## NiNa3O3 in Cmc2_1, No. 36, transition: Néel
PBE force theorem results
θ_CW (magnetic force theorem): -551 K
magnon bandwidth W (force theorem): 172 meV
spin-wave velocity (magnetic force theorem): 74.1 km s⁻¹

## HgFeKAs in P4/nmm, No. 129, transition: Néel
PBE force theorem results
θ_CW (magnetic force theorem): -992 K

## RhCo6 in R-3, No. 148, transition: Curie
PBE force theorem results
θ_CW (magnetic force theorem): 1518 K
magnon bandwidth W (force theorem): 570 meV
spin-wave stiffness constant (magnetic force theorem): 540 meV Å²